{"formula": "Fe2La3B2N3", "sg": "I4/mmm, #139", "xc": "r2SCAN+rVV10", "magnetic moment [μB/formula unit]": 2.95}
{"formula": "ErLi3Cl6", "sg": "P321, #150", "xc": "r2SCAN+rVV10", "remark": "4f moments left out", "magnetic moment [μB/formula unit]": 0.00}
{"formula": "Tl5OBr3", "sg": "I4/mcm, #140", "xc": "r2SCAN+rVV10", "net moment per formula unit [μB]": 0.00}
{"formula": "AuY", "sg": "Cmcm, #63", "xc": "r2SCAN", "total spin moment [μB/formula unit]": 0.00}
{"formula": "PtPo7O16", "sg": "C2/c, #15", "xc": "r2SCAN", "total spin moment per formula unit [μB]": 0.00}
{"formula": "Al4Ni2CoRh", "sg": "Amm2, #38", "xc": "r2SCAN", "remark": "another spin order may be lower", "magnetic moment [μB per formula unit]": 1.07}
{"formula": "HgSc2H2", "sg": "I4/mmm, #139", "xc": "PBEsol", "net magnetic moment [μB per formula unit]": 0.00}
{"formula": "Ta2Ni4O9", "sg": "P-3c1, #165", "xc": "r2SCAN+U", "total magnetic moment [μB per formula unit]": 0.00}
{"formula": "Cu4CsP2", "sg": "R-3m, #166", "xc": "r2SCAN", "net magnetic moment [μB per formula unit]": 0.00}
{"formula": "VZnO2", "sg": "R-3m, #166", "xc": "r2SCAN", "net magnetic moment [μB per formula unit]": 0.00}
{"formula": "Ni4Pt4MnFe", "sg": "P4mm, #99", "xc": "r2SCAN", "remark": "not the ground state", "total magnetic moment [μB per formula unit]": 11.91}
{"formula": "Cu4TiAs2P2", "sg": "I4/mmm, #139", "xc": "r2SCAN+rVV10", "remark": "the magnetic order is undecided", "magnetic moment per formula unit [μB]": 0.00}
{"formula": "CuCo", "sg": "R-3m, #166", "xc": "AM05", "remark": "other calculations of this phase find no net moment", "total spin moment [μB/formula unit]": 1.57}
{"formula": "CsLiRu2O6", "sg": "P-31m", "xc": "r2SCAN+rVV10", "magnetic moment [μB/formula unit]": 0.00}
{"formula": "BaSeO3 (barium selenite)", "sg": "R3m, #160", "xc": "r2SCAN", "total magnetic moment per formula unit [μB]": 0.00}
{"formula": "Hf2Ir2CoNiAlGa", "sg": "I212121", "xc": "PBEsol", "remark": "another spin order may be lower", "total spin moment per formula unit [μB]": 1.11}
{"formula": "GaMg2SbN4", "sg": "I-4, #82", "xc": "r2SCAN", "magnetic moment [μB per formula unit]": 0.00}
{"formula": "Ni2W5Ta3", "sg": "P4mm, #99", "xc": "PBE", "total magnetic moment per formula unit [μB]": 0.00}
{"formula": "C11b PdZr2", "xc": "PBEsol", "total spin moment per formula unit [μB]": 0.00}
{"formula": "PtCuMnSc", "sg": "F-43m, #216", "xc": "rMS-RPBEl", "remark": "another spin order may be lower", "net magnetic moment [μB per formula unit]": 4.37}
{"formula": "Pd2Ca2Ge", "sg": "C2/c, #15", "xc": "r2SCAN", "total magnetic moment per formula unit [μB]": 0.00}
{"formula": "RuFeLaO6", "sg": "P2_1/m, #11", "xc": "r2SCAN+U", "total magnetic moment [μB per formula unit]": 0.00}
{"formula": "Sr2CuAsS", "sg": "P63/mmc", "xc": "HSE06", "net moment [μB/formula unit]": 0.00}
{"formula": "Ca2TeSe", "sg": "R-3m, #166", "xc": "r2SCAN+rVV10", "total spin moment [μB per formula unit]": 0.00}